Simulation summary

tetragonal TlZnScC$_{2}$ (space group P-4m2) was studied in MACE-MPA-0 (machine-learned potential), where its unit cell volume equals 81.89 Å³ and its number of formula units Z equals 1.